Co2Al2Ge (P-3m1)
functional: DFT-PBEsol
minimum optical phonon frequency ω_min at the Γ point (imaginary modes negative): 155.9 1/cm